First-principles data

cerium cobalt boride Ce₂Co₇B₃ in P6/mmm, #191 | DFT (r2SCAN) | enthalpy of formation: -0.30 eV atom⁻¹